Within r²SCAN, AlNbO4 (space group I41md) is found to have a crystallographic density D_x of 4.94 g cm⁻³, a formation energy ΔE_cp relative to the most competing phases of 58 meV per atom and an E_coh of 6.60 eV/atom.
PbAl2TiO6 (space group R32) was studied in GGA-PBE, where its calculated E_g (direct) equals 1.241 eV.
FeTiO3 (space group P-1) was studied in r2SCAN+U, where its largest atomic magnetic moment equals 3.42 Bohr magnetons, its saturation magnetization equals 0.00 T and its lowest energy among non-FM spin configurations, referenced to FM equals -2 meV per magnetic atom. Experiment gives FeTiO3 (ilmenite, R-3) an ordered moment of 4 μB (for Fe).
Within PET-MAD-S 1.6 (machine-learned potential), Hf2VN3 (space group P-3m1) (remark: without LO-TO splitting) is found to have a highest Γ-point phonon frequency of 580 cm^-1.
Within r2SCAN+rVV10, Cs3S5 (space group P1) is found to have a crystallographic density D_x of 3.49 g cm⁻³ and an E_coh of 3.16 eV/atom.
Within r²SCAN, LaRu3SiB (space group P-6m2) is found to have a mean atomic volume of 15 Å^3/atom.
Within r²SCAN, Na3Li (space group Cmmm) is found to have a crystallographic density D_x of 0.94 g cm⁻³, an E_coh of 1.17 eV/atom and a total DOS at the Fermi energy of 0.45 per eV per atom.
LaRu3Si2 (space group P6/mmm) (-3% uniaxial strain along [0001]) was studied in GGA-PBE, where its lowest optical phonon frequency at Γ (imaginary shown as negative) equals 55.90 cm^-1.